Compound	Symmetry	Functional	Result
F5 Nb1	No. 62	r2SCAN+rVV10 shifted to the HSE06 gap	lowest photon energy with direct absorption coefficient α_dir ≥ 1 μm⁻¹ 7.04 eV; calculated optical absorption onset relative to Eg 0.03 eV; lowest photon energy with direct absorption coefficient α_dir ≥ 10 μm⁻¹ 7.88 eV; direct contribution to the absorption coefficient at 589 nm 0.00 per μm; photovoltaic efficiency limit of a 0.5 μm film from direct optical transitions 0.0 %
In3 Sc12 Zn1	No. 123	r²SCAN	per-atom electron population of the occupied Sc(3d) states 1.9; occupied Sc 3d band center relative to the Fermi level -1.01 eV; per-atom electron population of the occupied Zn(3d) states 9.9; occupied Zn 3d band center relative to the Fermi level -6.69 eV; per-atom electron population of the occupied In(5s) states 1.3; occupied In 5s band center relative to the Fermi level -5.87 eV
O9 Ra3 Yb4	No. 155	r²SCAN	formation enthalpy -3.16 eV atom⁻¹
Ge3 Si5	No. 160	HSE	formation enthalpy 0.02 eV atom⁻¹
Ce1 Cr1 Cs1 O4	No. 74	r2SCAN+U	formation enthalpy -2.50 eV atom⁻¹
As4 Cr1 La2 Rh3	No. 115	r²SCAN	nearest-neighbour bond length d(Rh–As) 2.45 Å; nearest-neighbour bond length d(Cr–As) 2.58 Å; nearest-neighbour bond length d(La–As) 3.25 Å
Mo8 Nb1 W2	No. 12	SevenNet-0 (machine-learned potential)	V/N 16.2 Å³ per atom
Ni3Fe6TeO15	R3	r2SCAN+U	magnetic moment per atom 0.08 Bohr magnetons per atom